{"formula": "tetragonal Ag3InGa2Se6", "sg": "I-4", "xc": "r2SCAN + SOC", "remark": "The undoped crystal's own electrons and holes change the coefficient by 10 μV/K or more up to 10¹⁹ per cm³ at 900 K, and the second set's often at heavier doping and lower temperature too. Those values, of which some even have their sign reversed, hang on the gap, and on giving electrons and holes the same relaxation time. r2SCAN usually makes a gap too narrow. HSE06 gives these bands a gap of 1.21 eV", "undoped carriers of each sign (600 K) [per cm³]": 1.9e+16, "undoped carriers of each sign (900 K) [per cm³]": 3.9e+17}